formula  space group  method  result
C₄H₁₆I₄N₂O₂Sn  P2₁/c, No. 14  r2SCAN+rVV10  electron mass (along b) 0.20 m_e; electron mass (along c) 0.20 m_e; electron mass (normal to the bc plane) 26 m_e
C₅H₅BBrF₄N  C2/c, No. 15  r2SCAN+rVV10  electron mass (at 6° from a) 1.4 m_e; electron mass (at 6° from the normal to the ab plane) 12 m_e